Computed values

Formula	lab value	Theory	Remark	Result
Ni<sub>2</sub>In<sub>3</sub>/H-terminated diamond (110) contact	-	r²SCAN with HSE06 band edges	this method failed its lab check	E<sub>c</sub> − E<sub>F</sub> at the interface 4.91 eV; E<sub>F</sub> − E<sub>v</sub> at the interface 0.39 eV
Hf<sub>3</sub>Te<sub>2</sub> (001) (I4/mmm)/AgScSe<sub>2</sub> (10-12) (P-3m1) contact	-	r²SCAN+rVV10 with HSE06 band edges	this method failed a lab check: a barrier's change between two metals on one substrate	E<sub>c</sub> − E<sub>F</sub> at the interface 0.76 eV; E<sub>F</sub> − E<sub>v</sub> at the interface 0.59 eV
HfGa3 on c-BN(001)	-	r²SCAN with HSE06 band edges	this method failed its lab check	E<sub>c</sub> − E<sub>F</sub> at the interface 2.77 eV; E<sub>F</sub> − E<sub>v</sub> at the interface 3.01 eV
interface between CuAu (101) and wurtzite-structured AlN (11−20)	-	r²SCAN+rVV10 with HSE06 band edges	-	E<sub>c</sub> − E<sub>F</sub> at the interface 3.24 eV
NbN (10-11) (P-6m2)/GeS (100) (Pnma) contact	-	r²SCAN+rVV10 with HSE06 band edges	this method failed a lab check: a barrier's change between two metals on one substrate	E<sub>c</sub> − E<sub>F</sub> at the interface 0.07 eV; E<sub>F</sub> − E<sub>v</sub> at the interface 1.62 eV
amorphous Ba0.6Si0.4O1.4 on 4H-SiC	-	r²SCAN with hybrid band edges	a learned potential made the glass; this method failed a lab check: barrier for electrons	CBO (insulator relative to the semiconductor) 1.07 eV
MoS<sub>2</sub> monolayer on an Ag (110) electrode	-	r²SCAN+rVV10 with HSE06 band edges	this method failed a lab check: a barrier's change between two contacts, against spectra	E<sub>c</sub> − E<sub>F</sub> at the interface 0.326 eV; E<sub>F</sub> − E<sub>v</sub> at the interface 1.752 eV
SmRh (100) (Pm-3m)/InS (010) (Pnnm) contact, coincidence cell 2	-	r²SCAN+rVV10 with HSE06 band edges	this method failed a lab check: a barrier's change between two metals on one substrate; 4f levels left out	E<sub>c</sub> − E<sub>F</sub> at the interface 0.867 eV; E<sub>F</sub> − E<sub>v</sub> at the interface 1.02 eV
interface between Ga (010) and wurtzite-structured GaN (10−10)	-	r²SCAN+rVV10 with HSE06 band edges	-	E<sub>c</sub> − E<sub>F</sub> at the interface 1.22 eV
Sr (0001) (P6<sub>3</sub>/mmc)/Ba<sub>5</sub>Nb<sub>4</sub>O<sub>15</sub> (0001) (P-3m1) contact	-	r²SCAN+rVV10 with HSE06 band edges	this method failed a lab check: a barrier's change between two metals on one substrate	E<sub>c</sub> − E<sub>F</sub> at the interface 0.49 eV; E<sub>F</sub> − E<sub>v</sub> at the interface 3.61 eV
RhGa/diamond (110) contact	-	r²SCAN with HSE06 band edges	this method failed its lab check	E<sub>c</sub> − E<sub>F</sub> at the interface 4.28 eV; E<sub>F</sub> − E<sub>v</sub> at the interface 1.02 eV
ScRe<sub>2</sub>/GaN (10-10) contact	-	r²SCAN with HSE06 band edges	this method failed its lab check	E<sub>c</sub> − E<sub>F</sub> at the interface 1.12 eV; E<sub>F</sub> − E<sub>v</sub> at the interface 2.04 eV
P-6m2 WN(0001) on Fm-3m ZrO2(111)	-	r²SCAN+rVV10 with HSE06 band edges	this method failed a lab check: a barrier's change between two metals on one substrate	E<sub>c</sub> − E<sub>F</sub> at the interface 1.38 eV; E<sub>F</sub> − E<sub>v</sub> at the interface 3.62 eV
BePd on c-BN(110)	-	r²SCAN with HSE06 band edges	this method failed its lab check	E<sub>c</sub> − E<sub>F</sub> at the interface 2.47 eV; E<sub>F</sub> − E<sub>v</sub> at the interface 3.31 eV
interface between Al<sub>3</sub>Sc (111) and wurtzite-structured AlN (10−10)	-	r²SCAN+rVV10 with HSE06 band edges	-	E<sub>c</sub> − E<sub>F</sub> at the interface 2.65 eV
Cu3Au(111) on MgCO3(10−14) (calcite structure)	-	r²SCAN+rVV10 with HSE06 band edges	-	E<sub>c</sub> − E<sub>F</sub> at the interface 3.11 eV
Zr<sub>5</sub>Si<sub>3</sub>/GaAs (110) contact	-	r²SCAN with HSE06 band edges	this method failed a lab check: a barrier's change between two contacts on one III–V crystal; this method failed a lab check: a barrier's change between two nitrides or other such compounds on Si or Ge	E<sub>c</sub> − E<sub>F</sub> at the interface 0.42 eV; E<sub>F</sub> − E<sub>v</sub> at the interface 0.80 eV
interface between Ir (111) and bixbyite-structured Sc<sub>2</sub>O<sub>3</sub> (110)	-	r²SCAN+rVV10 with HSE06 band edges	-	E<sub>c</sub> − E<sub>F</sub> at the interface 2.74 eV
interface between Ag (111) and monoclinic tungsten trioxide-structured WO<sub>3</sub> (−101)	-	r²SCAN+rVV10 with HSE06 band edges	-	E<sub>c</sub> − E<sub>F</sub> at the interface 0.05 eV
CoSi/ZnSe (110) contact	-	r²SCAN with HSE06 band edges	this method failed a lab check: a barrier's change between two contacts on one III–V crystal; this method failed a lab check: a barrier's change between two nitrides or other such compounds on Si or Ge	E<sub>c</sub> − E<sub>F</sub> at the interface 0.97 eV; E<sub>F</sub> − E<sub>v</sub> at the interface 1.32 eV
α-In<sub>2</sub>Se<sub>3</sub> monolayer (tetrahedral In down) on a NiTe<sub>2</sub> electrode	-	r²SCAN+rVV10 with HSE06 band edges	this method failed a lab check: a barrier's change between two contacts, against spectra	E<sub>c</sub> − E<sub>F</sub> at the interface 0.596 eV; E<sub>F</sub> − E<sub>v</sub> at the interface 0.942 eV
RhAs/6H-SiC (000-1) contact	-	r²SCAN with HSE06 band edges	this method failed its lab check	E<sub>c</sub> − E<sub>F</sub> at the interface 1.04 eV; E<sub>F</sub> − E<sub>v</sub> at the interface 1.87 eV
PtTe<sub>2</sub> monolayer on a Ru (10-11) electrode	-	r²SCAN+rVV10 with HSE06 band edges	the sheet didn't stay whole; this method failed a lab check: a barrier's change between two contacts, against spectra	E<sub>c</sub> − E<sub>F</sub> at the interface 1.05 eV; E<sub>F</sub> − E<sub>v</sub> at the interface -0.396 eV
Er3Si5 on Si(001), with segregated C	-	r²SCAN with HSE06 band edges	this method failed its lab check; 4f levels left out	E<sub>c</sub> − E<sub>F</sub> at the interface 0.23 eV; E<sub>F</sub> − E<sub>v</sub> at the interface 0.89 eV
TiN (100) (Fm-3m)/Mg<sub>2</sub>Ge (111) (Fm-3m) contact	-	r²SCAN+rVV10 with HSE06 band edges	this method failed a lab check: a barrier's change between two metals on one substrate	E<sub>c</sub> − E<sub>F</sub> at the interface 0.142 eV; E<sub>F</sub> − E<sub>v</sub> at the interface 0.280 eV
Au(001) on ZrO2(100) (polar orthorhombic hafnia structure)	Au on ZrO2: Schottky barrier for electrons 3.5 eV (ALD film on (100) Si, internal photoemission)	r²SCAN+rVV10 with HSE06 band edges	-	E<sub>c</sub> − E<sub>F</sub> at the interface 1.88 eV
GaS monolayer on a HfTe<sub>2</sub> electrode	-	r²SCAN+rVV10 with HSE06 band edges	this method failed a lab check: a barrier's change between two contacts, against spectra	E<sub>c</sub> − E<sub>F</sub> at the interface 1.267 eV; E<sub>F</sub> − E<sub>v</sub> at the interface 2.007 eV
Pt<sub>3</sub>Ge<sub>2</sub> (100) (Pnma)/BaNiF<sub>6</sub> (10-10) (R-3m) contact	-	r²SCAN+rVV10 with HSE06 band edges	this method failed a lab check: a barrier's change between two metals on one substrate	E<sub>c</sub> − E<sub>F</sub> at the interface 0.492 eV; E<sub>F</sub> − E<sub>v</sub> at the interface 3.49 eV
4H-SiC–a-Al<sub>0.8</sub>Ga<sub>0.2</sub>O<sub>1.5</sub> interface	-	r²SCAN with hybrid band edges	a learned potential made the glass; this method failed a lab check: barrier for electrons	CBO (insulator relative to the semiconductor) 0.493 eV